Simulation summary

formula  space group  case  method  remark  result
Ti2Nb2C3N  Cmmm  -  BEEF-vdW  -  density of states within about 0.2 eV of the Fermi level 0.344 states/eV per atom
TiO₂(100) [P4₂/mnm] deposited on LaP(100) [Fm-3m]  -  -  r²SCAN+rVV10 with HSE06 band edges  -  valence offset (film less substrate) -3.23 eV; conduction offset (film less substrate) 0.07 eV
Sr₄BiO₇  P2₁  -  r2SCAN  -  magnetisation 0.060 T
Rb₃MoF₈  Cmc2₁  -  r²SCAN+U  -  nearest neighbours (Mo–F) 1.94 Å; nearest neighbours (Rb–F) 2.78 Å
Ba₈As₅At  I-4  -  r²SCAN+rVV10  -  mean Bader charge (Ba) 1.27 e; mean Bader charge (As) -1.86 e; mean Bader charge (At) -0.81 e
hafnium tetrachloride (HfCl₄)  P2/c  at 300 K  r²SCAN+rVV10  -  lattice thermal conductivity 0.71 W/(m K); isotopically pure lattice thermal conductivity 0.72 W/(m K); lattice thermal conductivity in 100 nm grains 0.61 W/(m K); lattice thermal diffusivity 0.49 mm²/s; isochoric heat capacity 1.43 MJ/(m³ K); heat capacity weighted anharmonic linewidth percent of frequency 3.6
PtGa₂Br₈  C2/m  -  r²SCAN+rVV10  -  electron mass (along b) 2.1 m_e; electron mass (at 9° from [101]) 14 m_e
La₆Ru₂PtCl₃  C2/m  -  r²SCAN+rVV10  -  states at the Fermi level 0.35 per eV per atom
iron tetrafluoride (FeF₄)  Cmmm  +1.5% uniaxial strain along [100]  rVV10  not the ground state; doubtful: the cell may not be fully relaxed  highest zone-centre vibration of the computed cell 744.2 cm⁻¹; largest spin moment on one atom 3.014 μB; energy relative to the unstrained cell 0.053 meV/atom; uniaxial stress, positive in tension -0.091 GPa
Sc₄Pd₂AgZn  R-3m  -  r2SCAN  -  field gradient Vzz (Zn) 0.00 ×10²¹ V/m²
ordered YTiSi₀.₇₅Ge₀.₂₅  I4mm  -  r2SCAN  -  density of states within about 0.4 eV of the Fermi level 0.942 states/eV per atom
NiRh2Pd2CdZn4  P4/mmm  -  r2SCAN  -  net magnetic moment 0.0 μB/atom
Hf2Se  P63/mmc  -  r²SCAN+rVV10  -  formation energy -1.0 eV/atom
CaMg₂Sb₂  P-3m1  -  PBEsol, with HSE06's band energies  -  momentum relaxation time of holes 38 fs; hole mobility along c, where the crystal is tetragonal, trigonal or hexagonal 340 cm²/(V s); hole mobility from full matrix elements, along the best axis 340 cm²/(V s); size of the Seebeck coefficient with 10¹⁸ holes per cm³, by that model 330 μV/K; holes' density-of-states mass on HSE06's bands 0.32 mₑ; electron mobility in the basal plane, where the crystal is tetragonal, trigonal or hexagonal 180 cm²/(V s)
Ca₃Pd₇Bi₄  C2/m  -  r2SCAN  -  states at the Fermi level per eV per atom of its element (Ca 3d) 0.20; states at the Fermi level per eV per atom of its element (Pd 4d) 0.27; states at the Fermi level per eV per atom of its element (Bi 6s) 0.048; states at the Fermi level per eV per atom of its element (Bi 6p) 0.56
Y₅MgIn₃  P6₃/mcm  -  r2SCAN  -  states at the Fermi level 0.56 per eV per atom
Rh₃In₅AlTe  Fmm2  -  PBEsol  -  bulk modulus 110 GPa
Cs₃Cu₂NpBr₉  P-3m1  -  r²SCAN+U+rVV10  -  magnetisation 0.072 T
BaRu3O9  P21/m  (010) surface  r2SCAN  -  surface energy 0.7 J/m2
Ca₃VN₃  Cmcm  -  PBEsol+DMFT  -  largest lasting moment of a d shell in the paramagnet 0.053 μB; largest instantaneous moment of a d shell 1.516 μB
LiTlSe2  I-42d  -  r²SCAN+rVV10  -  volume 27 Å³/atom
Sc2PtAu  Amm2  -  r2SCAN  -  states at Fermi level with spin-orbit coupling 0.52 per eV per atom
SrBaSb  I4/mmm  -  mBEEF  doubtful: it includes the strain energy of another functional's geometry  formation energy -0.9 eV/atom
amorphous N55Si45 at 3.016 g/cm³  -  -  r²SCAN+rVV10  a learned potential made the glass  harmonic heat capacity (500 K) 0.957 J/(g K); harmonic heat capacity (600 K) 1.03 J/(g K)